HSE06 hybrid DFT predicts that PbFe2S4 in I4/m has a conventional cell volume of 334.1 Å³ and a number of atoms in the cell of 14.

DFT (PBEsol) predicts that SiGe in P63/mmc has a conventional cell volume of 70.34 Å³, a number of formula units Z of 2 and a volume per atom of 17.58 Å³.

HSE06 hybrid DFT predicts that SrTl2MoWO8 in R3m has a conventional cell volume (hexagonal axes) of 709.8 Å³ and a number of formula units Z of 3.

DFT (PBEsol) predicts that Mn7Al2 in P-3m1 (remark: doubtful) has a conventional cell volume of 100.2 Å³, a number of atoms in the cell of 9 and a volume per atom of 11.14 Å³.

DFT (PBEsol) gives MnFeCo20Cu2 in Amm2 (remark: doubtful) a conventional cell volume of 502.7 Å³ and a number of atoms in the cell of 48.

DFT (PBE) gives MgZnHfSiO6 in R3 a conventional cell volume (hexagonal axes, Z = 3) of 308.6 Å³.

DFT (PBEsol) gives CaReO3 in Pnma a conventional cell volume (Z = 4) of 229.0 Å³.

SevenNet-l3i5+D3(BJ) (machine-learned potential) predicts that Lu4SiCCl4 in P2/m has a conventional cell volume of 219.9 Å³, a number of formula units Z of 1 and a volume per atom of 21.99 Å³.